Calculated properties

rhombohedral SnCdPb2Se4 (No. 166) | r2SCAN | volume of the unit cell (hexagonal axes) 652.7 Å³ | number of atoms in the cell 24 | volume per atom 27.19 Å³
Al3In3Ga2N8 (Cm) | PBEsol | volume of the conventional unit cell 399.4 Å³ | number of atoms in the cell 32
tetragonal SnCs2Cl2I2 (No. 139) | PBEsol | unit-cell volume (14 atoms) 577.5 Å³
LiCoBO3 (P-1) | r²SCAN+U | cell volume V (12 atoms) 116.5 Å³ | volume per atom 9.710 Å³
ZrNb3N4 (I4/mmm) | PET-MAD-S 1.6 (machine-learned potential) | volume of the conventional unit cell 178.2 Å³ | number of formula units Z 2
InGaNBi (Pm) | PET-OMat-S (machine-learned potential) | unit-cell volume (8 atoms) 180.2 Å³ | volume per atom 22.52 Å³
monoclinic CuRaS3 (No. 4) | r²SCAN+rVV10 | unit cell volume 253.1 Å³ | number of atoms in the cell 10 | volume per atom 25.31 Å³
Co2Ni3B4 (Immm) | r2SCAN | volume of the unit cell 148.9 Å³ | number of formula units Z 2
Zn4GeSiO8 (I-4) | PBE | unit-cell volume (28 atoms) 340.6 Å³ | volume per atom 12.16 Å³
tetragonal NbAs (No. 109) | PET-OMAD-S (machine-learned potential) | unit cell volume 137.7 Å³ | number of atoms in the cell 8
cubic ZnPdZrMg (No. 216) | rev-vdW-DF2 | unit cell volume 276.5 Å³ | number of atoms in the cell 16
AgCdAl8 (P-3m1) | r2SCAN | unit cell volume (20 atoms) 333.0 Å³
TiNbRu4Rh2Al4 (C2/m) | PBEsol | cell volume V (Z = 2) 330.4 Å³
tetragonal ZnPbSTe (No. 119) | HSE06 | unit-cell volume (Z = 4) 419.2 Å³ | volume per atom 26.20 Å³
Zr2PSeS (P2/m) | rVV10 | unit cell volume (Z = 2) 221.4 Å³
TiRuCu2 (P4/mmm) | r2SCAN | volume of the unit cell 51.57 Å³ | number of formula units Z 1